Calculated properties

Calculations on chalcopyrite copper aluminum disulfide (+1% uniaxial deformation along [001]) with DFT (r2SCAN) yield a static dielectric constant ε0 of 7.9. In experiments on unstrained CuAlS2 (I-42d), the static permittivity is 7.
With r2SCAN+rVV10, we obtain for monolayer MoSSe (Se side down) on VTe2 a work of adhesion W_adh for rigid separation of 0.290 J/m², a vertical distance between the monolayer and the surface of 3.659 Å, a contact work function of 4.832 eV and a VL shift on addition of the two-dimensional layer of 0.748 eV.
Calculations on hexagonal BBaFO3Zn (No. 174) with DFT (r2SCAN) yield an electron effective mass for density of states calculations of 0.50 m0, a NC (300 K) of 9e+18 per cm³, an energy difference between the first and second conduction bands of 2.36 eV, a valence-band hole effective mass of 2.6 m0, a hole density-of-states effective mass of 4.5 m0 and an effective density of states for holes at room temperature of 2.4e+20 per cm³.
With DFT (r2SCAN), we obtain for monoclinic Ir3Ni (No. 12) a bulk elastic modulus of 319 GPa.